DFT results

Q: What does PBE give for gamma TiAl?
A: The density of states within about 0.2 eV of the Fermi level is 0.910 states/eV per atom, the mean Fermi velocity is 3.682 10⁵ m/s, the Drude plasma energy (mean over directions) is 4.828 eV, the Drude plasma energy (in the basal plane) is 4.997 eV, the Drude plasma energy (along c) is 4.471 eV and the resistivity times mean free path, ρλ (mean over directions) is 8.853 10⁻¹⁶ Ω m².

Task: estimate the PBEsol result for TiWN (P3m1) (same cell size and shape as TiWC).
Answer: density of states within about 0.2 eV of the Fermi level 0.435 states/eV per atom, mean Fermi velocity 5.282 10⁵ m/s, Drude plasma energy (mean over directions) 5.420 eV, Drude plasma energy (in the basal plane) 5.276 eV, Drude plasma energy (along c) 5.697 eV and resistivity times mean free path, ρλ (mean over directions) 9.818 10⁻¹⁶ Ω m²

Q: What does LDA give for B1 YSe?
A: The density of states within about 0.2 eV of the Fermi level is 0.469 states/eV per atom, the mean Fermi velocity is 8.907 10⁵ m/s, the shear modulus (Hill average) is 39.00 GPa, the Young's modulus (Hill average) is 102.8 GPa, the elastic constant C11 is 239.0 GPa and the elastic constant C12 is 21.44 GPa.

Task: estimate the LDA result for NiCu₂In (F-43m) (same cell size and shape as NiCu₂Al).
Answer: density of states within about 0.2 eV of the Fermi level 0.360 states/eV per atom, mean Fermi velocity 9.114 10⁵ m/s and largest spin moment on one atom 0.000 μB

Q: What does revTPSS give for B1 TaC?
A: The density of states within about 0.2 eV of the Fermi level is 0.307 states/eV per atom and the mean Fermi velocity is 9.856 10⁵ m/s.

Task: estimate the r2SCAN result for RuIrAgCu (P3m1).
Answer: density of states within about 0.2 eV of the Fermi level 0.740 states/eV per atom, mean Fermi velocity 4.843 10⁵ m/s, shear modulus (Hill average) 82.21 GPa, Young's modulus (Hill average) 217.6 GPa, elastic constant C11 400.5 GPa and elastic constant C12 154.4 GPa

Task: estimate the WC result for TaRuRhAl (P4mm).
Answer: density of states within about 0.2 eV of the Fermi level 0.594 states/eV per atom and mean Fermi velocity 4.346 10⁵ m/s

Q: What does revTPSS give for WC-type MoP?
A: The density of states within about 0.2 eV of the Fermi level is 0.380 states/eV per atom and the mean Fermi velocity is 6.353 10⁵ m/s.

Q: What does PBEsol give for CoCuGa₂ (Fm-3m) (same cell size and shape as CoCuAl₂)?
A: The density of states within about 0.2 eV of the Fermi level is 0.511 states/eV per atom, the mean Fermi velocity is 5.781 10⁵ m/s, the largest spin moment on one atom is 0.000 μB, the Drude plasma energy (mean over directions) is 6.381 eV and the resistivity times mean free path, ρλ (mean over directions) is 7.598 10⁻¹⁶ Ω m².

Task: estimate the r2SCAN result for hexagonal ReB₂.
Answer: density of states within about 0.2 eV of the Fermi level 0.198 states/eV per atom

In experiments on Pd (Fm-3m), the plasma energy is 5.5 eV.
Task: estimate the r2SCAN result for Pd (Fm-3m).
Answer: density of states within about 0.2 eV of the Fermi level 2.063 states/eV per atom, mean Fermi velocity 2.884 10⁵ m/s, Drude plasma energy (mean over directions) 7.278 eV and resistivity times mean free path, ρλ (mean over directions) 4.495 10⁻¹⁶ Ω m²

Task: estimate the r2SCAN result for Cu₆SnGe (Pmm2).
Answer: density of states within about 0.2 eV of the Fermi level 0.245 states/eV per atom

Task: estimate the PBE result for WC-type TaN ([0001] axis strained by +4.5%, remaining dimensions unchanged).
Answer: density of states within about 0.2 eV of the Fermi level 0.035 states/eV per atom, energy relative to the unstrained cell 50.39 meV/atom and uniaxial stress, positive in tension 31.61 GPa

Task: estimate the PBEsol result for MgCu2-type SrPt₂.
Answer: density of states within about 0.2 eV of the Fermi level 0.682 states/eV per atom, Drude plasma energy (mean over directions) 4.558 eV and resistivity times mean free path, ρλ (mean over directions) 11.68 10⁻¹⁶ Ω m²

Q: What does vdW-DF give for WN (P6₃/mmc)?
A: The density of states within about 0.2 eV of the Fermi level is 0.747 states/eV per atom and the mean Fermi velocity is 3.825 10⁵ m/s.

In experiments on CoSi2 (Fm-3m) at ambient pressure, the plasma energy is 5.8 eV (optical).
Task: estimate the PBEsol result for fluorite-type CoSi₂ (at a pressure of 15 GPa).
Answer: density of states within about 0.2 eV of the Fermi level 0.314 states/eV per atom, mean Fermi velocity 7.900 10⁵ m/s, Drude plasma energy (mean over directions) 6.740 eV and resistivity times mean free path, ρλ (mean over directions) 8.864 10⁻¹⁶ Ω m²